formula  space group  system  theory  result
In5As3S3  Pmm2  -  r²SCAN+rVV10  average volume per atom 28 Å^3/atom
Na2Y3(TeO3)4Cl3  C2/c  -  r2SCAN  Na-site V_zz -1.20 ×10²¹ V/m²; Na-site field-gradient asymmetry parameter 0.95; unsigned quadrupole coupling constant (QCC) of Na 3.02 MHz; max. NQR freq. (Na) 1.72 MHz
HfPd5Al  P4/mmm  -  SevenNet-0 (machine-learned potential)  frequency of the lowest Γ-point optical mode (negative values denote imaginary frequencies) 83.93 1/cm
alpha-Si3N4  -  silicon-site strontium (Sr_Si), 6c lattice site at (0.08, 0.51, 0) in reduced coordinates  DD-RSH-CAM  (4+/3+) CTL above the VBM 0.69 eV; (4+/3+) CTL below the CBM 6.60 eV; (+/0) CTL above the VBM 1.35 eV; (+/0) CTL below the CBM 5.95 eV; (0/−) CTL above the VBM 3.40 eV; (0/−) CTL below the CBM 3.90 eV